Computed values

| crystal | symmetry | case | method | result |
|---|---|---|---|---|
| Ca₈Pt₂Au | Cm | - | DFT-r2SCAN | energy above the convex hull 74 meV atom⁻¹; cohesive energy Ec 3.44 eV atom⁻¹; density of states at the Fermi level 0.68 per eV per atom; bare Sommerfeld coefficient 17.5 mJ/(mol K²); density 4.48 g/cm³; formation energy per atom including spin-orbit coupling -0.565 eV atom⁻¹ |
| TiVCu₄In₂ | P4/mmm | - | DFT-r2SCAN | energy above the convex hull 55 meV atom⁻¹; cohesive energy Ec 3.76 eV atom⁻¹; density of states at the Fermi level 0.46 per eV per atom; bare Sommerfeld coefficient 8.64 mJ/(mol K²); density 8.14 g/cm³ |
| ordered Hf₀.₂₅Zr₀.₇₅N | Pmmm | - | DFT-r2SCAN | lowest ω_opt(Γ) (< 0 if imaginary) 119.5 cm⁻¹; mean linear expansion coefficient α at room temperature 6.528 ppm/°C; overall Grueneisen parameter (T = 300 K) 1.888; constant-pressure heat capacity (Cp) at room temperature 40.52 J/(mol K); entropy at 298.15 K 40.90 J/(mol K) |
| Co₂NiIr₂Al₅ | P1 | P1 order | PBEsol+DMFT | linear specific heat coefficient γ 13.45 mJ/(mol K²) |
| Pt₂Ga₅ | C2/c | - | DFT-r2SCAN | energy above the convex hull 83 meV atom⁻¹; cohesive energy Ec 4.11 eV atom⁻¹; density of states at the Fermi level 0.18 per eV per atom; bare Sommerfeld coefficient 3.01 mJ/(mol K²); density 10.17 g/cm³; formation energy per atom including spin-orbit coupling -0.447 eV atom⁻¹ |
| Pd₇Zn | Fm3̄m | - | DFT-r2SCAN | energy above the convex hull 8 meV atom⁻¹; cohesive energy Ec 3.95 eV atom⁻¹; density of states at the Fermi level 1.36 per eV per atom; bare Sommerfeld coefficient 25.68 mJ/(mol K²); density 11.44 g/cm³ |
| Ba₂Sr₆RhAu | Fm3̄m | - | DFT-r2SCAN | energy above the convex hull 29 meV atom⁻¹; cohesive energy Ec 2.63 eV atom⁻¹; density of states at the Fermi level 0.57 per eV per atom; bare Sommerfeld coefficient 13.4 mJ/(mol K²); density 3.92 g/cm³; formation energy per atom including spin-orbit coupling -0.254 eV atom⁻¹ |
| ZrRuAl₂ | Cmcm | - | PBEsol+DMFT | linear specific heat coefficient γ 9.256 mJ/(mol K²) |
| Sr₄Mg₃Ga | P4/mmm | - | DFT-r2SCAN | energy above the convex hull 56 meV atom⁻¹; cohesive energy Ec 2.03 eV atom⁻¹; density of states at the Fermi level 0.75 per eV per atom; bare Sommerfeld coefficient 14.16 mJ/(mol K²); density 2.95 g/cm³ |
| EuGa | C2/m | - | DFT-r2SCAN | energy above the convex hull 0.0 meV atom⁻¹; cohesive energy Ec 3.06 eV atom⁻¹; density of states at the Fermi level 0.75 per eV per atom; bare Sommerfeld coefficient 3.54 mJ/(mol K²); density 7.13 g/cm³ |
| Ti₅Ni₆Al | Immm | - | DFT-r2SCAN | energy above the convex hull 49 meV atom⁻¹; cohesive energy Ec 5.01 eV atom⁻¹; density of states at the Fermi level 0.74 per eV per atom; bare Sommerfeld coefficient 20.9 mJ/(mol K²); density 6.56 g/cm³ |
| CaPd₄CuGa₂ | R3̄m | - | DFT-r2SCAN | energy above the convex hull 88 meV atom⁻¹; cohesive energy Ec 4.08 eV atom⁻¹; density of states at the Fermi level 0.45 per eV per atom; bare Sommerfeld coefficient 8.48 mJ/(mol K²); density 8.37 g/cm³ |
| BaAl₂Ge₂ | I4/mmm | - | DFT-r2SCAN | energy above the convex hull 11 meV atom⁻¹; cohesive energy Ec 3.88 eV atom⁻¹; density of states at the Fermi level 0.19 per eV per atom; bare Sommerfeld coefficient 2.20 mJ/(mol K²); density 4.70 g/cm³ |
| Zr₃Zn₅ | Cmcm | - | DFT-r2SCAN | energy above the convex hull 45 meV atom⁻¹; cohesive energy Ec 3.37 eV atom⁻¹; density of states at the Fermi level 0.61 per eV per atom; bare Sommerfeld coefficient 11.52 mJ/(mol K²); density 7.16 g/cm³ |
| Nb₂RhGa | Pmmm | - | DFT-r2SCAN | energy above the convex hull 76 meV atom⁻¹; cohesive energy Ec 5.72 eV atom⁻¹; density of states at the Fermi level 0.56 per eV per atom; bare Sommerfeld coefficient 5.24 mJ/(mol K²); density 9.39 g/cm³ |
| MoIrSi | Pnma | - | DFT-r2SCAN | energy above the convex hull 0.0 meV atom⁻¹; cohesive energy Ec 6.37 eV atom⁻¹; density of states at the Fermi level 0.27 per eV per atom; bare Sommerfeld coefficient 1.89 mJ/(mol K²); density 12.35 g/cm³; formation energy per atom including spin-orbit coupling -0.556 eV atom⁻¹ |
| LaMg₃Ir | P2₁/m | - | DFT-r2SCAN | energy above the convex hull 38 meV atom⁻¹; cohesive energy Ec 3.61 eV atom⁻¹; density of states at the Fermi level 0.50 per eV per atom; bare Sommerfeld coefficient 5.85 mJ/(mol K²); density 5.75 g/cm³; formation energy per atom including spin-orbit coupling -0.360 eV atom⁻¹ |
| SmRh₂B₂C | I4/mmm | - | PBEsol+DMFT | linear specific heat coefficient γ 4.458 mJ/(mol K²) |
| La₂AsS | R3̄m | - | r2SCAN+rVV10 | energy above the convex hull 0.0 meV atom⁻¹; cohesive energy Ec 5.82 eV atom⁻¹; density of states at the Fermi level 0.36 per eV per atom; bare Sommerfeld coefficient 3.44 mJ/(mol K²); density 5.84 g/cm³ |
| Mg2Pd2Zn | Immm | - | DFT-r2SCAN | energy above the convex hull 61 meV atom⁻¹; cohesive energy Ec 3.17 eV atom⁻¹; density of states at the Fermi level 0.30 per eV per atom; bare Sommerfeld coefficient 3.60 mJ/(mol K²); density 6.36 g/cm³ |
| Hf₂CrN | Immm | - | PBEsol+DMFT | linear specific heat coefficient γ 11.236 mJ/(mol K²) |
| BaRu₄Sn₆ | I4̄2m | - | DFT-r2SCAN | energy above the convex hull 38 meV atom⁻¹; cohesive energy Ec 4.50 eV atom⁻¹; density of states at the Fermi level 0.53 per eV per atom; bare Sommerfeld coefficient 13.8 mJ/(mol K²); density 8.61 g/cm³; formation energy per atom including spin-orbit coupling -0.245 eV atom⁻¹ |
| Ba₃RhPt₆B₂ | R3̄m | - | DFT-r2SCAN | energy above the convex hull 76 meV atom⁻¹; cohesive energy Ec 5.51 eV atom⁻¹; density of states at the Fermi level 0.39 per eV per atom; bare Sommerfeld coefficient 11.0 mJ/(mol K²); density 12.83 g/cm³; formation energy per atom including spin-orbit coupling -0.646 eV atom⁻¹ |
| Sc₂Co₃Ga₅ | Ibam | - | DFT-r2SCAN | energy above the convex hull 47 meV atom⁻¹; cohesive energy Ec 4.06 eV atom⁻¹; density of states at the Fermi level 0.35 per eV per atom; bare Sommerfeld coefficient 8.2 mJ/(mol K²); density 6.84 g/cm³ |